Rh9Y2Sr (R-3m, No. 166)
functional: DFT-r2SCAN
ωp: 3.55 eV
rms electron group velocity at EF: 2.98 ×10⁵ m/s
resistivity–mean free path product (ρλ): 12.8 ×10⁻¹⁶ Ω m²
minimum unscreened plasma frequency: 3.05 eV
highest plasma frequency ωp in any direction: 3.78 eV
ρλ product along the best axis: 12.1 ×10⁻¹⁶ Ω m²